## CaZnSbF [P4/nmm]
r2SCAN results
Ca c-axis RMS displacement at 298 K: 0.131 angstrom
rms vibrational amplitude of calcium in a direction perpendicular to c at 298 K: 0.114 angstrom
Zn c-axis RMS displacement at 298 K: 0.146 angstrom
rms vibrational amplitude of zinc in a direction perpendicular to c at 298 K: 0.126 angstrom
Sb c-axis RMS displacement at 298 K: 0.117 angstrom
rms vibrational amplitude of antimony in a direction perpendicular to c at 298 K: 0.115 angstrom

## Hf3NiPd3As4 [Pm]
r2SCAN results
rms displacement u$_{rms}$ of Hf along [100] at T = 298 K: 0.070 angstrom
rms displacement u$_{rms}$ of Hf along [010] at T = 298 K: 0.070 angstrom
Hf c-axis RMS displacement at 298 K: 0.069 angstrom
rms displacement u$_{rms}$ of Ni along [100] at T = 298 K: 0.098 angstrom
rms displacement u$_{rms}$ of Ni along [010] at T = 298 K: 0.085 angstrom
Ni c-axis RMS displacement at 298 K: 0.086 angstrom

## dolomite-type SrSn(BO$_{3}$)$_{2}$
r2SCAN results
O c-axis RMS displacement at 298 K: 0.106 angstrom
rms vibrational amplitude of oxygen in a direction perpendicular to c at 298 K: 0.083 angstrom

## Y3In3HfSe8 [R-3m]
r2SCAN+rVV10 results
Se c-axis RMS displacement at 298 K: 0.105 angstrom
rms vibrational amplitude of selenium in a direction perpendicular to c at 298 K: 0.097 angstrom

## monoclinic SrCaMgSi$_{2}$O$_{7}$ [P2$_{1}$]
r2SCAN results
rms displacement u$_{rms}$ of O along [100] at T = 298 K: 0.091 angstrom
rms displacement u$_{rms}$ of O along [010] at T = 298 K: 0.113 angstrom
O c-axis RMS displacement at 298 K: 0.108 angstrom

## Al6Ge5 [R-3c]
r2SCAN results
Al c-axis RMS displacement at 298 K: 0.106 angstrom
rms vibrational amplitude of aluminum in a direction perpendicular to c at 298 K: 0.104 angstrom
Ge c-axis RMS displacement at 298 K: 0.090 angstrom
rms vibrational amplitude of germanium in a direction perpendicular to c at 298 K: 0.095 angstrom

## monoclinic CsCN$_{5}$ [P2$_{1}$/c]
r2SCAN results
rms displacement u$_{rms}$ of N along [100] at T = 298 K: 0.151 angstrom
rms displacement u$_{rms}$ of N along [010] at T = 298 K: 0.153 angstrom
N c-axis RMS displacement at 298 K: 0.160 angstrom

## rhombohedral Rb$_{6}$CaI$_{8}$ [R$\bar{3}$]
r2SCAN+rVV10 results
Rb c-axis RMS displacement at 298 K: 0.184 angstrom
rms vibrational amplitude of rubidium in a direction perpendicular to c at 298 K: 0.192 angstrom
Ca c-axis RMS displacement at 298 K: 0.160 angstrom
rms vibrational amplitude of calcium in a direction perpendicular to c at 298 K: 0.160 angstrom
I c-axis RMS displacement at 298 K: 0.191 angstrom
rms vibrational amplitude of iodine in a direction perpendicular to c at 298 K: 0.179 angstrom

## orthorhombic Pt$_{2}$GaCrO$_{8}$ [Cmmm]
r2SCAN results
rms displacement u$_{rms}$ of Pt along [100] at T = 298 K: 0.052 angstrom
rms displacement u$_{rms}$ of Pt along [010] at T = 298 K: 0.045 angstrom
Pt c-axis RMS displacement at 298 K: 0.041 angstrom
rms displacement u$_{rms}$ of Ga along [100] at T = 298 K: 0.072 angstrom
rms displacement u$_{rms}$ of Ga along [010] at T = 298 K: 0.057 angstrom
Ga c-axis RMS displacement at 298 K: 0.055 angstrom

## ZnSiN2 [I-42d]
r2SCAN results
Zn c-axis RMS displacement at 298 K: 0.071 angstrom
rms vibrational amplitude of zinc in a direction perpendicular to c at 298 K: 0.064 angstrom
Si c-axis RMS displacement at 298 K: 0.052 angstrom
rms vibrational amplitude of silicon in a direction perpendicular to c at 298 K: 0.051 angstrom
N c-axis RMS displacement at 298 K: 0.060 angstrom
rms vibrational amplitude of nitrogen in a direction perpendicular to c at 298 K: 0.059 angstrom

## LaZnAsSe [R-3m]
r2SCAN+rVV10 results
La c-axis RMS displacement at 298 K: 0.134 angstrom
rms vibrational amplitude of lanthanum in a direction perpendicular to c at 298 K: 0.092 angstrom
Zn c-axis RMS displacement at 298 K: 0.114 angstrom
rms vibrational amplitude of zinc in a direction perpendicular to c at 298 K: 0.112 angstrom
As c-axis RMS displacement at 298 K: 0.099 angstrom
rms vibrational amplitude of arsenic in a direction perpendicular to c at 298 K: 0.091 angstrom

## monoclinic BaLa$_{2}$(Te$_{3}$O$_{8}$)(TeO$_{3}$)$_{2}$ [C2/c]
r2SCAN results
rms displacement u$_{rms}$ of Te along [100] at T = 298 K: 0.089 angstrom
rms displacement u$_{rms}$ of Te along [010] at T = 298 K: 0.092 angstrom
Te c-axis RMS displacement at 298 K: 0.096 angstrom
rms displacement u$_{rms}$ of O along [100] at T = 298 K: 0.116 angstrom
rms displacement u$_{rms}$ of O along [010] at T = 298 K: 0.137 angstrom
O c-axis RMS displacement at 298 K: 0.112 angstrom

## monoclinic Ni$_{3}$(PO$_{4}$)$_{2}$·8H$_{2}$O [C2/m]
r2SCAN+U+rVV10 results
rms displacement u$_{rms}$ of Ni along [100] at T = 298 K: 0.081 angstrom
rms displacement u$_{rms}$ of Ni along [010] at T = 298 K: 0.084 angstrom
Ni c-axis RMS displacement at 298 K: 0.077 angstrom
rms displacement u$_{rms}$ of H along [100] at T = 298 K: 0.166 angstrom
rms displacement u$_{rms}$ of H along [010] at T = 298 K: 0.161 angstrom
H c-axis RMS displacement at 298 K: 0.145 angstrom

## tetragonal HfGa$_{2}$ [I4$_{1}$/amd]
r2SCAN results
Hf c-axis RMS displacement at 298 K: 0.064 angstrom
rms vibrational amplitude of hafnium in a direction perpendicular to c at 298 K: 0.067 angstrom
Ga c-axis RMS displacement at 298 K: 0.084 angstrom
rms vibrational amplitude of gallium in a direction perpendicular to c at 298 K: 0.083 angstrom

## tetragonal TaPd$_{5}$Cu$_{2}$ [I4/mmm]
r2SCAN results
Ta c-axis RMS displacement at 298 K: 0.073 angstrom
rms vibrational amplitude of tantalum in a direction perpendicular to c at 298 K: 0.065 angstrom
Pd c-axis RMS displacement at 298 K: 0.074 angstrom
rms vibrational amplitude of palladium in a direction perpendicular to c at 298 K: 0.068 angstrom
Cu c-axis RMS displacement at 298 K: 0.073 angstrom
rms vibrational amplitude of copper in a direction perpendicular to c at 298 K: 0.086 angstrom

## monoclinic ScAl$_{7}$N$_{8}$ [Cm]
r2SCAN results
rms displacement u$_{rms}$ of Sc along [100] at T = 298 K: 0.064 angstrom
rms displacement u$_{rms}$ of Sc along [010] at T = 298 K: 0.057 angstrom
Sc c-axis RMS displacement at 298 K: 0.060 angstrom
rms displacement u$_{rms}$ of Al along [100] at T = 298 K: 0.059 angstrom
rms displacement u$_{rms}$ of Al along [010] at T = 298 K: 0.057 angstrom
Al c-axis RMS displacement at 298 K: 0.058 angstrom

## CrTi6O12 [P-1]
r2SCAN+U results
rms displacement u$_{rms}$ of O along [100] at T = 298 K: 0.076 angstrom
rms displacement u$_{rms}$ of O along [010] at T = 298 K: 0.076 angstrom
O c-axis RMS displacement at 298 K: 0.074 angstrom

## monoclinic La$_{3}$Ni$_{4}$Ga$_{2}$ [C2/m]
r2SCAN results
rms displacement u$_{rms}$ of La along [100] at T = 298 K: 0.111 angstrom
rms displacement u$_{rms}$ of La along [010] at T = 298 K: 0.111 angstrom
La c-axis RMS displacement at 298 K: 0.110 angstrom
rms displacement u$_{rms}$ of Ni along [100] at T = 298 K: 0.126 angstrom
rms displacement u$_{rms}$ of Ni along [010] at T = 298 K: 0.097 angstrom
Ni c-axis RMS displacement at 298 K: 0.112 angstrom

## Ca5SeS4 [C2/m]
r2SCAN results
rms displacement u$_{rms}$ of S along [100] at T = 298 K: 0.087 angstrom
rms displacement u$_{rms}$ of S along [010] at T = 298 K: 0.087 angstrom
S c-axis RMS displacement at 298 K: 0.087 angstrom

## orthorhombic CoTeO$_{3}$ [Pnma]
r2SCAN+U results
rms displacement u$_{rms}$ of O along [100] at T = 298 K: 0.089 angstrom
rms displacement u$_{rms}$ of O along [010] at T = 298 K: 0.083 angstrom
O c-axis RMS displacement at 298 K: 0.086 angstrom

## trigonal LaRhTeO$_{6}$ [P$\bar{3}$1c]
r2SCAN results
O c-axis RMS displacement at 298 K: 0.091 angstrom
rms vibrational amplitude of oxygen in a direction perpendicular to c at 298 K: 0.084 angstrom

## orthorhombic Ca$_{7}$SnN$_{6}$ [Ibam]
r2SCAN results
rms displacement u$_{rms}$ of Ca along [100] at T = 298 K: 0.088 angstrom
rms displacement u$_{rms}$ of Ca along [010] at T = 298 K: 0.087 angstrom
Ca c-axis RMS displacement at 298 K: 0.100 angstrom
rms displacement u$_{rms}$ of Sn along [100] at T = 298 K: 0.063 angstrom
rms displacement u$_{rms}$ of Sn along [010] at T = 298 K: 0.059 angstrom
Sn c-axis RMS displacement at 298 K: 0.074 angstrom

## rhombohedral RbCeS$_{2}$ [R$\bar{3}$m]
r2SCAN+rVV10 results
Rb c-axis RMS displacement at 298 K: 0.112 angstrom
rms vibrational amplitude of rubidium in a direction perpendicular to c at 298 K: 0.132 angstrom
Ce c-axis RMS displacement at 298 K: 0.100 angstrom
rms vibrational amplitude of cerium in a direction perpendicular to c at 298 K: 0.080 angstrom
S c-axis RMS displacement at 298 K: 0.101 angstrom
rms vibrational amplitude of sulfur in a direction perpendicular to c at 298 K: 0.095 angstrom

## tetragonal ZrCuSiP [P4/nmm]
r2SCAN results
P c-axis RMS displacement at 298 K: 0.074 angstrom
rms vibrational amplitude of phosphorus in a direction perpendicular to c at 298 K: 0.063 angstrom

## tetragonal SrZnAsF [P4/nmm]
r2SCAN results
Sr c-axis RMS displacement at 298 K: 0.100 angstrom
rms vibrational amplitude of strontium in a direction perpendicular to c at 298 K: 0.092 angstrom
Zn c-axis RMS displacement at 298 K: 0.114 angstrom
rms vibrational amplitude of zinc in a direction perpendicular to c at 298 K: 0.103 angstrom
As c-axis RMS displacement at 298 K: 0.095 angstrom
rms vibrational amplitude of arsenic in a direction perpendicular to c at 298 K: 0.090 angstrom

## La3Gd5O12 [I212121]
r2SCAN results
rms displacement u$_{rms}$ of O along [100] at T = 298 K: 0.083 angstrom
rms displacement u$_{rms}$ of O along [010] at T = 298 K: 0.084 angstrom
O c-axis RMS displacement at 298 K: 0.083 angstrom

## rhombohedral Al$_{3}$Sn(BO$_{3}$)$_{4}$ [R32]
r2SCAN results
O c-axis RMS displacement at 298 K: 0.078 angstrom
rms vibrational amplitude of oxygen in a direction perpendicular to c at 298 K: 0.068 angstrom

## Ca2ZnBiN [P4/mmm]
r2SCAN results
N c-axis RMS displacement at 298 K: 0.086 angstrom
rms vibrational amplitude of nitrogen in a direction perpendicular to c at 298 K: 0.091 angstrom

## orthorhombic Zr$_{9}$V$_{4}$S [Cmcm]
r2SCAN results
rms displacement u$_{rms}$ of Zr along [100] at T = 298 K: 0.092 angstrom
rms displacement u$_{rms}$ of Zr along [010] at T = 298 K: 0.098 angstrom
Zr c-axis RMS displacement at 298 K: 0.100 angstrom
rms displacement u$_{rms}$ of V along [100] at T = 298 K: 0.093 angstrom
rms displacement u$_{rms}$ of V along [010] at T = 298 K: 0.093 angstrom
V c-axis RMS displacement at 298 K: 0.091 angstrom

## tetragonal YRh$_{2}$B$_{2}$C [I4/mmm]
r2SCAN results
C c-axis RMS displacement at 298 K: 0.069 angstrom
rms vibrational amplitude of carbon in a direction perpendicular to c at 298 K: 0.084 angstrom

## orthorhombic Cu$_{4}$O(PO$_{4}$)$_{2}$ [Pnma]
r2SCAN results
rms displacement u$_{rms}$ of Cu along [100] at T = 298 K: 0.069 angstrom
rms displacement u$_{rms}$ of Cu along [010] at T = 298 K: 0.100 angstrom
Cu c-axis RMS displacement at 298 K: 0.106 angstrom
rms displacement u$_{rms}$ of P along [100] at T = 298 K: 0.059 angstrom
rms displacement u$_{rms}$ of P along [010] at T = 298 K: 0.073 angstrom
P c-axis RMS displacement at 298 K: 0.081 angstrom

## orthorhombic Cs$_{2}$CoO$_{3}$ [Cmce]
r2SCAN+U results
rms displacement u$_{rms}$ of Cs along [100] at T = 298 K: 0.126 angstrom
rms displacement u$_{rms}$ of Cs along [010] at T = 298 K: 0.148 angstrom
Cs c-axis RMS displacement at 298 K: 0.150 angstrom
rms displacement u$_{rms}$ of Co along [100] at T = 298 K: 0.086 angstrom
rms displacement u$_{rms}$ of Co along [010] at T = 298 K: 0.114 angstrom
Co c-axis RMS displacement at 298 K: 0.100 angstrom